amorphous Mo47N33Ti20
functional: r2SCAN meta-GGA
remark: a learned potential made the glass; this method failed its lab check
total thermal conductivity at 300 K: 4.55 W/(m K)
electronic thermal conductivity at 300 K: 3.86 W/(m K)
vibrational thermal conductivity at 300 K: 0.69 W/(m K)